Computed values

DFT-r2SCAN run on Ba2Pt4Sb3As (space group P-4m2) finished: color coordinate L* = 74, CIELAB red-green coordinate a* = 2, color parameter b* = 13, CIELAB chroma C* = 13
r2SCAN+U+rVV10 run on NiOBr (space group P4/nmm) finished: color coordinate L* = 86, CIELAB red-green coordinate a* = 0.00, color parameter b* = 2, CIELAB chroma C* = 2
r2SCAN+rVV10 run on K3Po2S (space group P-62m) finished: color coordinate L* = 68, CIELAB red-green coordinate a* = -4, color parameter b* = 10, CIELAB chroma C* = 10
DFT-r2SCAN run on La2Pt4CuGe3 (space group P-4m2) finished: color coordinate L* = 74, CIELAB red-green coordinate a* = 0.00, color parameter b* = 1, CIELAB chroma C* = 1
DFT-r2SCAN run on CaSnB (space group P-6m2) finished: color coordinate L* = 60, CIELAB red-green coordinate a* = 6, color parameter b* = -16, CIELAB chroma C* = 17
DFT-r2SCAN run on Hf3Ru5B2 (space group P4/mbm) finished: color coordinate L* = 76, CIELAB red-green coordinate a* = 0.00, color parameter b* = -5, CIELAB chroma C* = 5
DFT-r2SCAN run on MgRh2Sn4 (space group R-3m) finished: color coordinate L* = 74, CIELAB red-green coordinate a* = 8, color parameter b* = -1, CIELAB chroma C* = 8
DFT-r2SCAN run on Ce3YN4 (space group Cmmm) finished: color coordinate L* = 64, CIELAB red-green coordinate a* = -12, color parameter b* = 12, CIELAB chroma C* = 17